First-principles data

orthorhombic Y5ScPd6 (space group Immm) was studied in r²SCAN, where its n(Y 4d) per atom summed over filled states equals 2.0, its band center ε_4d − E_F of occupied Y states equals -2.49 eV, its n(Sc 3d) per atom summed over filled states equals 1.6, its band center ε_3d − E_F of occupied Sc states equals -2.26 eV, its n(Pd 4d) per atom summed over filled states equals 9.3 and its band center ε_4d − E_F of occupied Pd states equals -3.48 eV.
monoclinic Sr2Mn(PO4)(P2O7) (space group P2_1/c) was studied in r²SCAN+U, where its n(Mn 3d) per atom summed over filled states equals 4.9, its VBM-referenced center of mass of the occupied Mn 3d partial DOS equals -3.55 eV, its n(P 3p) per atom summed over filled states equals 1.1, its VBM-referenced center of mass of the occupied P 3p partial DOS equals -5.34 eV, its n(O 2p) per atom summed over filled states equals 5.1 and its VBM-referenced center of mass of the occupied O 2p partial DOS equals -3.10 eV.
tetragonal ZrMnAs2 (space group P4/nmm) was studied in r²SCAN, where its n(As 4p) per atom summed over filled states equals 3.7 and its band center ε_4p − E_F of occupied As states equals -4.32 eV.
orthorhombic CrAu14Al (space group Amm2) was studied in r²SCAN, where its n(Cr 3d) per atom summed over filled states equals 5.0, its band center ε_3d − E_F of occupied Cr states equals -1.59 eV, its n(Au 5d) per atom summed over filled states equals 9.7, its band center ε_5d − E_F of occupied Au states equals -4.50 eV, its n(Al 3p) per atom summed over filled states equals 2.5 and its band center ε_3p − E_F of occupied Al states equals -4.75 eV.
tetragonal TaNb2W5 (space group I4/mmm) was studied in r²SCAN, where its n(Ta 5d) per atom summed over filled states equals 4.0, its band center ε_5d − E_F of occupied Ta states equals -2.38 eV, its n(Nb 4d) per atom summed over filled states equals 4.3, its band center ε_4d − E_F of occupied Nb states equals -2.23 eV, its n(W 5d) per atom summed over filled states equals 4.9 and its band center ε_5d − E_F of occupied W states equals -2.32 eV.
Within r²SCAN, tetragonal Rh2CrSn (space group I4/mmm) is found to have a n(Rh 4d) per atom summed over filled states of 8.4, a band center ε_4d − E_F of occupied Rh states of -2.74 eV, a n(Cr 3d) per atom summed over filled states of 4.9, a band center ε_3d − E_F of occupied Cr states of -2.05 eV, a n(Sn 5s) per atom summed over filled states of 1.3 and a band center ε_5s − E_F of occupied Sn states of -8.50 eV.
Within r²SCAN+rVV10, La2YCBi (space group P4/mmm) is found to have a n(Bi 6s) per atom summed over filled states of 1.6, a band center ε_6s − E_F of occupied Bi states of -11.31 eV, a n(Bi 6p) per atom summed over filled states of 3.6 and a band center ε_6p − E_F of occupied Bi states of -2.98 eV.
Within r²SCAN+rVV10, Rb2TcI2Cl4 (space group I4/mmm) is found to have a n(Rb 4p) per atom summed over filled states of 6.0, a VBM-referenced center of mass of the occupied Rb 4p partial DOS of -9.63 eV, a n(Tc 4d) per atom summed over filled states of 5.3, a VBM-referenced center of mass of the occupied Tc 4d partial DOS of -2.87 eV, a n(I 5p) per atom summed over filled states of 5.4 and a VBM-referenced center of mass of the occupied I 5p partial DOS of -1.10 eV.
Within r²SCAN, tetragonal Li2Mg2NiPtIn2 (space group P-4m2) is found to have a n(Ni 3d) per atom summed over filled states of 9.0, a band center ε_3d − E_F of occupied Ni states of -1.50 eV, a n(Pt 5d) per atom summed over filled states of 9.3, a band center ε_5d − E_F of occupied Pt states of -3.37 eV, a n(In 5s) per atom summed over filled states of 1.4 and a band center ε_5s − E_F of occupied In states of -6.09 eV.
Within r²SCAN, rhombohedral ZnAl (space group R-3m) is found to have a n(Zn 3d) per atom summed over filled states of 10, a band center ε_3d − E_F of occupied Zn states of -7.94 eV, a n(Al 3p) per atom summed over filled states of 2.4 and a band center ε_3p − E_F of occupied Al states of -4.61 eV.
SrLa3Ni (space group Pm-3m) was studied in r²SCAN, where its n(La 5d) per atom summed over filled states equals 2.3, its band center ε_5d − E_F of occupied La states equals -1.23 eV, its n(La 4f) per atom summed over filled states equals 0.1, its band center ε_4f − E_F of occupied La states equals -1.27 eV, its n(Ni 3d) per atom summed over filled states equals 8.8 and its band center ε_3d − E_F of occupied Ni states equals -2.38 eV.
tetragonal YAgCr2O8 (space group I-4) was studied in r²SCAN, where its n(Ag 4d) per atom summed over filled states equals 9.8, its VBM-referenced center of mass of the occupied Ag 4d partial DOS equals -1.00 eV, its n(Y 4d) per atom summed over filled states equals 1.0, its VBM-referenced center of mass of the occupied Y 4d partial DOS equals -3.97 eV, its n(Cr 3d) per atom summed over filled states equals 3.9 and its VBM-referenced center of mass of the occupied Cr 3d partial DOS equals -4.54 eV.
Within r²SCAN, orthorhombic LaWFe11 (space group Imm2) is found to have a n(Fe 3d) per atom summed over filled states of 6.7 and a band center ε_3d − E_F of occupied Fe states of -2.50 eV.
Within r²SCAN+rVV10, tetragonal AgCuZnSiTe4 (space group I-4) is found to have a n(Ag 4d) per atom summed over filled states of 9.9, a VBM-referenced center of mass of the occupied Ag 4d partial DOS of -4.34 eV, a n(Cu 3d) per atom summed over filled states of 9.8, a VBM-referenced center of mass of the occupied Cu 3d partial DOS of -2.38 eV, a n(Zn 3d) per atom summed over filled states of 10 and a VBM-referenced center of mass of the occupied Zn 3d partial DOS of -7.57 eV.
trigonal C6H15N3OP2 (space group P-3) was studied in r²SCAN+rVV10, where its n(O 2p) per atom summed over filled states equals 5.0, its VBM-referenced center of mass of the occupied O 2p partial DOS equals -3.33 eV, its n(N 2p) per atom summed over filled states equals 3.6 and its VBM-referenced center of mass of the occupied N 2p partial DOS equals -4.16 eV.
Within r²SCAN, VMoSb4 (space group Cm) is found to have a n(Sb 5p) per atom summed over filled states of 3.3 and a band center ε_5p − E_F of occupied Sb states of -3.72 eV.
Within r²SCAN, monoclinic BaPt2Ge2 (space group C2/c) is found to have a n(Ge 4p) per atom summed over filled states of 3.0 and a band center ε_4p − E_F of occupied Ge states of -3.63 eV.
Within r²SCAN+rVV10, monoclinic C4H10CaN2O10 (space group C2/c) is found to have a n(C 2p) per atom summed over filled states of 2.6, a VBM-referenced center of mass of the occupied C 2p partial DOS of -4.71 eV, a n(O 2p) per atom summed over filled states of 4.6, a VBM-referenced center of mass of the occupied O 2p partial DOS of -3.26 eV, a n(N 2p) per atom summed over filled states of 1.8 and a VBM-referenced center of mass of the occupied N 2p partial DOS of -7.73 eV.
trigonal CoAl2O4 (space group P3m1) was studied in r²SCAN+U, where its n(Co 3d) per atom summed over filled states equals 7.2, its VBM-referenced center of mass of the occupied Co 3d partial DOS equals -2.84 eV, its n(Al 3p) per atom summed over filled states equals 0.7, its VBM-referenced center of mass of the occupied Al 3p partial DOS equals -5.30 eV, its n(O 2p) per atom summed over filled states equals 5.2 and its VBM-referenced center of mass of the occupied O 2p partial DOS equals -4.25 eV.
Within r²SCAN+rVV10, monoclinic C9H15F6N3O3PRe (space group P2_1) is found to have a n(N 2p) per atom summed over filled states of 3.7, a VBM-referenced center of mass of the occupied N 2p partial DOS of -5.24 eV, a n(H 1s) per atom summed over filled states of 0.6, a VBM-referenced center of mass of the occupied H 1s partial DOS of -5.52 eV, a n(Re 5d) per atom summed over filled states of 5.8 and a VBM-referenced center of mass of the occupied Re 5d partial DOS of -1.68 eV.
Within r²SCAN+U, triclinic Bi2Cu5B4O14 (space group P-1) is found to have a n(B 2p) per atom summed over filled states of 1.1, a VBM-referenced center of mass of the occupied B 2p partial DOS of -5.23 eV, a n(O 2p) per atom summed over filled states of 5.0 and a VBM-referenced center of mass of the occupied O 2p partial DOS of -3.43 eV.
Within r²SCAN, orthorhombic La6PtIn3 (space group Pnnm) is found to have a n(In 5s) per atom summed over filled states of 1.2, a band center ε_5s − E_F of occupied In states of -5.18 eV, a n(In 5p) per atom summed over filled states of 2.1 and a band center ε_5p − E_F of occupied In states of -1.15 eV.
Li2PaUN4 (space group I-4m2) was studied in r²SCAN, where its n(Pa 6d) per atom summed over filled states equals 2.0, its VBM-referenced center of mass of the occupied Pa 6d partial DOS equals -4.18 eV, its n(Pa 5f) per atom summed over filled states equals 1.5, its VBM-referenced center of mass of the occupied Pa 5f partial DOS equals -2.89 eV, its n(U 6d) per atom summed over filled states equals 1.9 and its VBM-referenced center of mass of the occupied U 6d partial DOS equals -4.12 eV.
Within r²SCAN, orthorhombic ZrSi2 (space group Fddd) is found to have a n(Zr 4d) per atom summed over filled states of 3.3, a band center ε_4d − E_F of occupied Zr states of -2.19 eV, a n(Si 3p) per atom summed over filled states of 2.7 and a band center ε_3p − E_F of occupied Si states of -3.21 eV.
tetragonal YIn2 (space group I4_1/amd) was studied in r²SCAN, where its n(Y 4d) per atom summed over filled states equals 2.2, its band center ε_4d − E_F of occupied Y states equals -1.74 eV, its n(In 5s) per atom summed over filled states equals 1.1, its band center ε_5s − E_F of occupied In states equals -5.35 eV, its n(In 5p) per atom summed over filled states equals 2.0 and its band center ε_5p − E_F of occupied In states equals -2.50 eV.
orthorhombic TlBa4SbO8 (space group Cmmm) was studied in r²SCAN, where its n(Tl 6s) per atom summed over filled states equals 0.8, its VBM-referenced center of mass of the occupied Tl 6s partial DOS equals -5.13 eV, its n(Tl 6p) per atom summed over filled states equals 0.7, its VBM-referenced center of mass of the occupied Tl 6p partial DOS equals -3.21 eV, its n(Ba 5p) per atom summed over filled states equals 5.9 and its VBM-referenced center of mass of the occupied Ba 5p partial DOS equals -10.94 eV.
triclinic C14H11IN2S (space group P-1) was studied in r²SCAN+rVV10, where its n(C 2p) per atom summed over filled states equals 2.8, its VBM-referenced center of mass of the occupied C 2p partial DOS equals -5.16 eV, its n(H 1s) per atom summed over filled states equals 0.7, its VBM-referenced center of mass of the occupied H 1s partial DOS equals -6.00 eV, its n(N 2p) per atom summed over filled states equals 3.3 and its VBM-referenced center of mass of the occupied N 2p partial DOS equals -5.01 eV.
Within r²SCAN, orthorhombic La3RuGa (space group Pnma) is found to have a n(Ga 4s) per atom summed over filled states of 1.2, a band center ε_4s − E_F of occupied Ga states of -5.96 eV, a n(Ga 4p) per atom summed over filled states of 2.2 and a band center ε_4p − E_F of occupied Ga states of -1.35 eV.
tetragonal ErMn2Si2 (space group I4/mmm) was studied in r²SCAN, where its n(Er 5d) per atom summed over filled states equals 2.3, its band center ε_5d − E_F of occupied Er states equals -2.82 eV, its n(Mn 3d) per atom summed over filled states equals 5.9, its band center ε_3d − E_F of occupied Mn states equals -2.15 eV, its n(Si 3p) per atom summed over filled states equals 3.1 and its band center ε_3p − E_F of occupied Si states equals -3.40 eV.
triclinic C14H14ClNO2S (space group P-1) was studied in r²SCAN+rVV10, where its n(N 2p) per atom summed over filled states equals 3.9, its VBM-referenced center of mass of the occupied N 2p partial DOS equals -5.22 eV, its n(S 3p) per atom summed over filled states equals 1.6, its VBM-referenced center of mass of the occupied S 3p partial DOS equals -7.55 eV, its n(Cl 3p) per atom summed over filled states equals 5.1 and its VBM-referenced center of mass of the occupied Cl 3p partial DOS equals -3.17 eV.
orthorhombic NaYb(CO3)F2 (space group Pnma) was studied in r²SCAN, where its n(Yb 5d) per atom summed over filled states equals 1.0, its VBM-referenced center of mass of the occupied Yb 5d partial DOS equals -4.04 eV, its n(Yb 4f) per atom summed over filled states equals 13, its VBM-referenced center of mass of the occupied Yb 4f partial DOS equals -1.20 eV, its n(C 2p) per atom summed over filled states equals 1.4 and its VBM-referenced center of mass of the occupied C 2p partial DOS equals -5.69 eV.
monoclinic Ag2Au5Al3 (space group C2/c) was studied in r²SCAN, where its n(Ag 4d) per atom summed over filled states equals 9.8, its band center ε_4d − E_F of occupied Ag states equals -5.01 eV, its n(Au 5d) per atom summed over filled states equals 9.7, its band center ε_5d − E_F of occupied Au states equals -5.42 eV, its n(Al 3p) per atom summed over filled states equals 2.5 and its band center ε_3p − E_F of occupied Al states equals -4.41 eV.